Calculated properties

crystal	space group	method	site moments (V) [μB]
K3VF6	C2/m	r2SCAN+U	1.54